DFT results

* L12 HfAl3: r2SCAN meta-GGA superconducting gap parameter Δ 0.040 meV, λL 32 nm, coherence length ξ 3600 nm, phonon-enhanced Sommerfeld coefficient 5.1 mJ/(K² mol of formula units), electronic density of states N(EF) for both spin directions 0.39 per eV per atom, plasma energy ħω_p 7.3 eV